First-principles data

HSE06 + spin-orbit coupling run on ZnCdS (Zn fraction 0.5)/ZnSe heterojunction (substrate: ZnSe(001)) finished: conduction band offset of ZnSe with respect to Zn0.5Cd0.5S = 0.379 eV, valence band offset of Zn0.5Cd0.5S with respect to ZnSe = -0.625 eV, calculated bandgap of Zn0.5Cd0.5S = 2.570 eV, calculated bandgap of ZnSe = 2.323 eV
HSE06 + spin-orbit coupling run on AlSb/InPSb (Sb fraction 0.25) heterojunction (substrate: GaSb(001)) finished: conduction band offset of InP0.75Sb0.25 with respect to AlSb = -0.992 eV, valence band offset of AlSb with respect to InP0.75Sb0.25 = 0.158 eV, calculated bandgap of AlSb = 1.46 eV, calculated bandgap of InP0.75Sb0.25 = 0.622 eV
HSE06 + spin-orbit coupling run on AlGaSb (Al fraction 0.6875)/InGaSb (In fraction 0.0625) heterojunction (substrate: In0.0625Ga0.9375Sb(001)) finished: conduction band offset of In0.0625Ga0.9375Sb with respect to Al0.6875Ga0.3125Sb = -0.569 eV, valence band offset of Al0.6875Ga0.3125Sb with respect to In0.0625Ga0.9375Sb = -0.319 eV, calculated bandgap of Al0.6875Ga0.3125Sb = 1.365 eV, calculated bandgap of In0.0625Ga0.9375Sb = 0.478 eV
a dielectric-dependent hybrid + spin-orbit coupling run on SrTiO3/SrGeO3 heterojunction (substrate: LSAT(001)) (remark: this method failed a lab check: barrier for electrons) finished: conduction band offset of SrGeO3 with respect to SrTiO3 = -1.30 eV
HSE06 + spin-orbit coupling run on InGaP (In fraction 0.0625)/GaAsP (P fraction 0.8125) heterojunction (substrate: AlAs0.4375P0.5625(001)) finished: conduction band offset of GaAs0.1875P0.8125 with respect to In0.0625Ga0.9375P = 0.0443 eV, valence band offset of In0.0625Ga0.9375P with respect to GaAs0.1875P0.8125 = -0.0838 eV, calculated bandgap of In0.0625Ga0.9375P = 1.96 eV, calculated bandgap of GaAs0.1875P0.8125 = 1.92 eV
a dielectric-dependent hybrid + spin-orbit coupling run on BaHf0.5Ge0.5O3/LaSc0.5Lu0.5O3 heterojunction (substrate: LaSc0.5Lu0.5O3(001)) (remark: this method failed a lab check: barrier for electrons) finished: conduction band offset of LaSc0.5Lu0.5O3 with respect to BaHf0.5Ge0.5O3 = 0.847 eV
HSE06 + spin-orbit coupling run on AlGaN (Al fraction 0.4375)/AlGaN (Al fraction 0.75) heterojunction (substrate: AlN(0001)) finished: conduction band offset of Al0.75Ga0.25N with respect to Al0.4375Ga0.5625N = 0.428 eV, calculated bandgap of Al0.4375Ga0.5625N = 4.26 eV, calculated bandgap of Al0.75Ga0.25N = 5.04 eV
HSE06 + spin-orbit coupling run on In0.75Al0.0625Ga0.1875As/In0.3125Al0.6875As0.125Sb0.875 heterojunction (substrate: In0.875Ga0.125As(001)) finished: conduction band offset of In0.3125Al0.6875As0.125Sb0.875 with respect to In0.75Al0.0625Ga0.1875As = 1.19 eV, valence band offset of In0.75Al0.0625Ga0.1875As with respect to In0.3125Al0.6875As0.125Sb0.875 = -0.429 eV, calculated bandgap of In0.75Al0.0625Ga0.1875As = 0.442 eV, calculated bandgap of In0.3125Al0.6875As0.125Sb0.875 = 1.21 eV
HSE06 + spin-orbit coupling run on In0.375Al0.625As0.3125Sb0.6875/In0.4375Ga0.5625As0.3125Sb0.6875 heterojunction (substrate: GaSb(001)) finished: conduction band offset of In0.4375Ga0.5625As0.3125Sb0.6875 with respect to In0.375Al0.625As0.3125Sb0.6875 = -0.639 eV, valence band offset of In0.375Al0.625As0.3125Sb0.6875 with respect to In0.4375Ga0.5625As0.3125Sb0.6875 = -0.318 eV, calculated bandgap of In0.375Al0.625As0.3125Sb0.6875 = 1.219 eV, calculated bandgap of In0.4375Ga0.5625As0.3125Sb0.6875 = 0.262 eV
HSE06 + spin-orbit coupling run on Cd0.25Mg0.75S/Hg0.1875Zn0.1875Mg0.625S on GaAs(001) finished: conduction band offset of Hg0.1875Zn0.1875Mg0.625S with respect to Cd0.25Mg0.75S = -0.364 eV, valence band offset of Cd0.25Mg0.75S with respect to Hg0.1875Zn0.1875Mg0.625S = -0.276 eV, calculated bandgap of Cd0.25Mg0.75S = 3.705 eV, calculated bandgap of Hg0.1875Zn0.1875Mg0.625S = 3.065 eV
HSE06 + spin-orbit coupling run on In0.125Al0.875As0.4375P0.5625/GaAsSb (Sb fraction 0.0625) heterojunction (substrate: GaAs(001)) finished: conduction band offset of GaAs0.9375Sb0.0625 with respect to In0.125Al0.875As0.4375P0.5625 = -0.008 eV, valence band offset of In0.125Al0.875As0.4375P0.5625 with respect to GaAs0.9375Sb0.0625 = -0.819 eV, calculated bandgap of In0.125Al0.875As0.4375P0.5625 = 1.961 eV, calculated bandgap of GaAs0.9375Sb0.0625 = 1.133 eV
a dielectric-dependent hybrid + spin-orbit coupling run on PbZrO3/Sr0.5Pb0.5ZrO3 heterojunction (substrate: Ba0.5Pb0.5Zr0.5Sn0.5O3(001)) (remark: this method failed a lab check: barrier for electrons) finished: conduction band offset of Sr0.5Pb0.5ZrO3 with respect to PbZrO3 = 0.876 eV
HSE06 + spin-orbit coupling run on Al0.125Ga0.875As0.875P0.125/GaAs heterojunction (substrate: GaAs(110)) finished: conduction band offset of GaAs with respect to Al0.125Ga0.875As0.875P0.125 = -0.106 eV, valence band offset of Al0.125Ga0.875As0.875P0.125 with respect to GaAs = -0.108 eV, calculated bandgap of Al0.125Ga0.875As0.875P0.125 = 1.518 eV, calculated bandgap of GaAs = 1.304 eV
HSE06 + spin-orbit coupling run on Si0.875Ge0.125/Si0.9375Sn0.0625 on Si0.75Ge0.25(001) finished: conduction band offset of Si0.9375Sn0.0625 with respect to Si0.875Ge0.125 = 0.039 eV, valence band offset of Si0.875Ge0.125 with respect to Si0.9375Sn0.0625 = -0.068 eV, calculated bandgap of Si0.875Ge0.125 = 0.997 eV, calculated bandgap of Si0.9375Sn0.0625 = 0.967 eV
HSE06 + spin-orbit coupling run on ZnTe/CdS0.875Te0.125 on ZnTe(001) finished: conduction band offset of CdS0.875Te0.125 with respect to ZnTe = -1.232 eV, valence band offset of ZnTe with respect to CdS0.875Te0.125 = 0.809 eV, calculated bandgap of ZnTe = 1.989 eV, calculated bandgap of CdS0.875Te0.125 = 1.566 eV
HSE06 + spin-orbit coupling run on In0.1875Al0.625Ga0.1875N/AlGaN (Al fraction 0.125) heterojunction (substrate: GaN(10−10)) finished: conduction band offset of Al0.125Ga0.875N with respect to In0.1875Al0.625Ga0.1875N = -0.014 eV, calculated bandgap of In0.1875Al0.625Ga0.1875N = 3.640 eV, calculated bandgap of Al0.125Ga0.875N = 3.418 eV